Task: estimate the r2SCAN result for Au₂SrF₈ (space group I422).
Answer: vibrational entropy (50 K) 47 J/(mol K), vibrational entropy (100 K) 119 J/(mol K), vibrational entropy (200 K) 235 J/(mol K), vibrational entropy (298 K) 322 J/(mol K), vibrational entropy (600 K) 496 J/(mol K) and vibrational entropy (1000 K) 632 J/(mol K)

Q: What does r2SCAN give for amorphous Fe₈₇P₁₃ (remark: a learned potential made the glass)?
A: The vibrational entropy at 300 K is 3.43 k_B per atom and the zero-point energy is 39.2 meV/atom.

Q: What does r2SCAN give for Au₃TiMg₂ (space group P4/mmm)?
A: The energy above hull is 21 meV/atom, the cohesive energy is 3.61 eV/atom, the states at Fermi level is 0.45 per eV per atom, the unenhanced Sommerfeld coefficient is 6.42 mJ/(mol K²), the density is 10.98 g/cm³ and the formation energy with spin-orbit coupling is -0.562 eV/atom.

Task: estimate the r2SCAN result for PtSeCl (space group P4₂/mmc).
Answer: energy above hull 0.0 meV/atom, cohesive energy 3.71 eV/atom, states at Fermi level 0.20 per eV per atom, unenhanced Sommerfeld coefficient 1.38 mJ/(mol K²), density 7.29 g/cm³ and formation energy with spin-orbit coupling -0.526 eV/atom

Q: What does r2SCAN give for Ti₂O₉P₂ (space group P1̄)?
A: The vibrational entropy (50 K) is 16 J/(mol K), the vibrational entropy (100 K) is 51 J/(mol K), the vibrational entropy (200 K) is 134 J/(mol K), the vibrational entropy (298 K) is 207 J/(mol K), the vibrational entropy (600 K) is 380 J/(mol K) and the vibrational entropy (1000 K) is 530 J/(mol K).

Task: estimate the PBEsol+DMFT result for HfCoSi (space group P4/nmm).
Answer: electronic heat capacity coefficient γ 6.669 mJ/(mol K²)

Task: estimate the PBEsol+DMFT result for ordered MoS₀.₅Se₁.₅ (space group Pmn2₁).
Answer: electronic heat capacity coefficient γ 1.131 mJ/(mol K²)

Task: estimate the r2SCAN result for ZnRh₁₂Fe₃ (space group P4/mmm).
Answer: energy above hull 56 meV/atom, cohesive energy 5.16 eV/atom, states at Fermi level 0.81 per eV per atom, unenhanced Sommerfeld coefficient 30.6 mJ/(mol K²) and density 11.28 g/cm³

Q: What does r2SCAN give for Hf2Zr2Al3 (space group P6/mmm)?
A: The energy above hull is 26 meV/atom, the cohesive energy is 5.45 eV/atom, the states at Fermi level is 0.46 per eV per atom, the unenhanced Sommerfeld coefficient is 7.49 mJ/(mol K²), the density is 7.57 g/cm³ and the formation energy with spin-orbit coupling is -0.463 eV/atom.

Task: estimate the r²SCAN+rVV10 result for Ca6Bi2P (space group P21/c).
Answer: energy above hull 93 meV/atom, cohesive energy 3.36 eV/atom, states at Fermi level 0.13 per eV per atom, unenhanced Sommerfeld coefficient 2.88 mJ/(mol K²), density 3.82 g/cm³ and formation energy with spin-orbit coupling -0.913 eV/atom

Q: What does r²SCAN+U give for MnO₅S (space group Pnma)?
A: The vibrational entropy (50 K) is 5.6 J/(mol K), the vibrational entropy (100 K) is 22.4 J/(mol K), the vibrational entropy (200 K) is 64.4 J/(mol K), the vibrational entropy (298 K) is 103.6 J/(mol K), the vibrational entropy (600 K) is 196.0 J/(mol K) and the vibrational entropy (1000 K) is 277.2 J/(mol K).

Task: estimate the r2SCAN result for Ni₂VNb (space group P4/mmm).
Answer: energy above hull 89 meV/atom, cohesive energy 5.24 eV/atom, states at Fermi level 0.93 per eV per atom, unenhanced Sommerfeld coefficient 8.72 mJ/(mol K²) and density 8.46 g/cm³

Task: estimate the r2SCAN result for Ba3V2O8 (space group R-3m).
Answer: density at 300 K 5.07 g/cm³, static bulk modulus 78 GPa, bulk modulus at 0 K 76 GPa, bulk modulus at 300 K 72 GPa, heat capacity at constant pressure at 300 K 260 J/(mol K) and specific heat at 300 K 0.406 J/(g K)
When it is measured, the density is 5.2 g/cm³ (Sr3(PO4)2 type, single crystal, X-ray density, X-ray diffraction).

Task: estimate the r2SCAN result for Bi₂GaSc₆ (space group P6̄2m).
Answer: energy above hull 0.0 meV/atom, cohesive energy 4.14 eV/atom, states at Fermi level 0.66 per eV per atom, unenhanced Sommerfeld coefficient 14.04 mJ/(mol K²), density 5.88 g/cm³ and formation energy with spin-orbit coupling -0.608 eV/atom

Q: What does r2SCAN give for CaIn2O4 (space group Pnma)?
A: The isochoric heat capacity (50 K) is 21.0 J/(mol K), the isochoric heat capacity (100 K) is 61.6 J/(mol K), the isochoric heat capacity (200 K) is 116.2 J/(mol K), the isochoric heat capacity (298 K) is 142.1 J/(mol K), the isochoric heat capacity (600 K) is 165.2 J/(mol K) and the isochoric heat capacity (1000 K) is 170.8 J/(mol K).

Q: What does r²SCAN with the coupling to phonons give for 9R Li (space group R-3m)?
A: The Sommerfeld coefficient γ in r2SCAN, with any correction for spin-orbit coupling is 1.51 mJ/(mol K²).
Experimentally, Li (Im-3m) has a Sommerfeld coefficient of 1.65 mJ/(mol K²).

Task: estimate the r2SCAN result for Pa3Cu2Si4 (space group C2/m).
Answer: energy above hull 0.0 meV/atom, cohesive energy 5.59 eV/atom, states at Fermi level 0.83 per eV per atom, unenhanced Sommerfeld coefficient 17.73 mJ/(mol K²), density 9.33 g/cm³ and formation energy with spin-orbit coupling -0.553 eV/atom

Q: What does r2SCAN give for Ga₃NiY (space group Pnma)?
A: The energy above hull is 15 meV/atom, the cohesive energy is 4.08 eV/atom, the states at Fermi level is 0.34 per eV per atom, the unenhanced Sommerfeld coefficient is 4.00 mJ/(mol K²) and the density is 6.95 g/cm³.

Task: estimate the r2SCAN result for Sn₃AlIr₂Ca₂ (space group Cm).
Answer: energy above hull 91 meV/atom, cohesive energy 4.64 eV/atom, states at Fermi level 0.41 per eV per atom, unenhanced Sommerfeld coefficient 7.76 mJ/(mol K²), density 8.15 g/cm³ and formation energy with spin-orbit coupling -0.661 eV/atom

Q: What does r2SCAN give for Zn₂Ag₈Cu (space group C2/m)?
A: The energy above hull is 58 meV/atom, the cohesive energy is 2.68 eV/atom, the states at Fermi level is 0.27 per eV per atom, the unenhanced Sommerfeld coefficient is 6.9 mJ/(mol K²) and the density is 9.86 g/cm³.

Task: estimate the PBEsol+DMFT result for Nb3Ru (space group Fm-3m) (at 15 GPa).
Answer: electronic heat capacity coefficient γ 5.412 mJ/(mol K²)

Task: estimate the r2SCAN result for CaBaSi (space group P6̄2m).
Answer: energy above hull 58 meV/atom, cohesive energy 3.41 eV/atom, states at Fermi level 0.014 per eV per atom, unenhanced Sommerfeld coefficient 0.09 mJ/(mol K²) and density 3.43 g/cm³

Q: What does r2SCAN give for HfTiZnIn (space group P4mm)?
A: The cohesive energy is 3.96 eV/atom, the states at Fermi level is 0.49 per eV per atom, the unenhanced Sommerfeld coefficient is 4.68 mJ/(mol K²), the density is 9.13 g/cm³ and the formation energy with spin-orbit coupling is -0.233 eV/atom.

Task: estimate the r²SCAN+rVV10 result for TaMnCu₆Te₈ (space group P4̄m2).
Answer: energy above hull 29 meV/atom, cohesive energy 3.76 eV/atom, states at Fermi level 0.15 per eV per atom, unenhanced Sommerfeld coefficient 5.8 mJ/(mol K²), density 6.71 g/cm³ and formation energy with spin-orbit coupling -0.218 eV/atom